Calculated properties

When orthorhombic erbium ferrite is calculated with r2SCAN+D4 (remark: 4f moments left out), the spin magnetic moment of Fe is 3.79 Bohr magnetons. In the lab, it shows an ordered moment of 4.6 μB (orthorhombic perovskite, for Fe, neutron diffraction).
When cubic ferrous aluminate [#227] is calculated with B3LYP, the spin magnetic moment of Fe is 3.30 Bohr magnetons.
We ran AM05 on epsilon-iron monosilicide and found that its spin magnetic moment of Fe is 0.00 Bohr magnetons.
When orthorhombic iron(III) oxychloride [#59] is calculated with r²SCAN, the spin magnetic moment of Fe is 3.73 Bohr magnetons.